[DFT (r2SCAN)] monoclinic Zn12AuMg16 [No. 8]: states at Fermi level with spin-orbit coupling = 0.31 per eV per atom
[r2SCAN+rVV10] tetragonal BiGaIn2 [No. 123]: states at Fermi level with spin-orbit coupling = 0.42 per eV per atom
[DFT (r2SCAN)] rhombohedral V2CSb [No. 166]: states at Fermi level with spin-orbit coupling = 0.37 per eV per atom
[DFT (r2SCAN)] tetragonal FeVTa2 [No. 123]: states at Fermi level with spin-orbit coupling = 0.72 per eV per atom, cohesive energy with spin-orbit coupling = 6.13 eV/atom
[r2SCAN+U] rhombohedral AcCo3Tl2F12 [No. 148]: states at Fermi level with spin-orbit coupling = 0.25 per eV per atom
[DFT (r2SCAN)] CePt2In2 [P21/m]: states at Fermi level with spin-orbit coupling = 0.74 per eV per atom
[DFT (r2SCAN)] RbLiAmO3 [Cmcm]: states at Fermi level with spin-orbit coupling = 0.28 per eV per atom
[DFT (r2SCAN)] rhombohedral Zn15Pt2Ca2 [No. 166]: states at Fermi level with spin-orbit coupling = 0.24 per eV per atom, cohesive energy with spin-orbit coupling = 2.24 eV/atom
[DFT (r2SCAN)] orthorhombic Pt2DySi [No. 62]: states at Fermi level with spin-orbit coupling = 0.36 per eV per atom
[r2SCAN+rVV10] monoclinic Bi2Sn [No. 12]: states at Fermi level with spin-orbit coupling = 0.51 per eV per atom
[DFT (r2SCAN)] cubic SnPtPd2 [No. 216]: states at Fermi level with spin-orbit coupling = 0.42 per eV per atom
[DFT (r2SCAN)] tetragonal Zn2Pd9Ta [No. 123]: states at Fermi level with spin-orbit coupling = 0.67 per eV per atom
[r2SCAN+rVV10] CsYbSe2 [P63/mmc]: states at Fermi level with spin-orbit coupling = 0.82 per eV per atom
[r2SCAN+rVV10] trigonal Bi6PdBa2 [No. 164]: states at Fermi level with spin-orbit coupling = 0.69 per eV per atom
[DFT (r2SCAN)] Ba4Pt3 [I-43d]: states at Fermi level with spin-orbit coupling = 0.52 per eV per atom
[DFT (r2SCAN)] orthorhombic Al2Cu5Pt [No. 55]: states at Fermi level with spin-orbit coupling = 0.32 per eV per atom, cohesive energy with spin-orbit coupling = 4.31 eV/atom
[DFT (r2SCAN)] orthorhombic Au5Pd6Sb [No. 71]: states at Fermi level with spin-orbit coupling = 0.28 per eV per atom
[r2SCAN+rVV10] monoclinic SnBa2GeN [No. 11]: states at Fermi level with spin-orbit coupling = 0.30 per eV per atom
[DFT (r2SCAN)] trigonal MgBiTeO6 [No. 163]: states at Fermi level with spin-orbit coupling = 0.25 per eV per atom
[DFT (r2SCAN)] trigonal AuCoSb2 [No. 164]: states at Fermi level with spin-orbit coupling = 0.50 per eV per atom
[DFT (r2SCAN)] orthorhombic SnZn2Ca2 [No. 65]: states at Fermi level with spin-orbit coupling = 0.38 per eV per atom
[DFT (r2SCAN)] monoclinic SnAuY2 [No. 11]: states at Fermi level with spin-orbit coupling = 0.72 per eV per atom
[DFT (r2SCAN)] rhombohedral Co9MnWV [No. 160]: states at Fermi level with spin-orbit coupling = 0.76 per eV per atom, cohesive energy with spin-orbit coupling = 4.68 eV/atom
[DFT (r2SCAN)] orthorhombic Au3Rb2 [No. 71]: states at Fermi level with spin-orbit coupling = 0.20 per eV per atom
[DFT (r2SCAN)] orthorhombic Sn4Pd2CeSr [No. 38]: states at Fermi level with spin-orbit coupling = 0.38 per eV per atom
[DFT (r2SCAN)] Ti8NiSb2 [C2/m]: states at Fermi level with spin-orbit coupling = 0.82 per eV per atom
[DFT (r2SCAN)] monoclinic IrNi2Y2 [No. 15]: states at Fermi level with spin-orbit coupling = 0.61 per eV per atom, cohesive energy with spin-orbit coupling = 5.29 eV/atom
[DFT (r2SCAN)] tetragonal Sn3AuPd4Sr2 [No. 115]: states at Fermi level with spin-orbit coupling = 0.46 per eV per atom
[DFT (r2SCAN)] monoclinic OsBeCaO5 [No. 15]: states at Fermi level with spin-orbit coupling = 0.22 per eV per atom, cohesive energy with spin-orbit coupling = 5.62 eV/atom
[r2SCAN+rVV10] orthorhombic HgSb2 [No. 63]: states at Fermi level with spin-orbit coupling = 0.36 per eV per atom
[DFT (r2SCAN)] hexagonal Ga3Zr10Sb3 [No. 189]: states at Fermi level with spin-orbit coupling = 0.47 per eV per atom
[DFT (r2SCAN)] tetragonal Au2PtPd9 [No. 123]: states at Fermi level with spin-orbit coupling = 1.41 per eV per atom